Calculated properties

With PBEsol, we obtain for Ba2NiAgAs2 (P-6m2) a formation energy per atom of -0.72 eV per atom.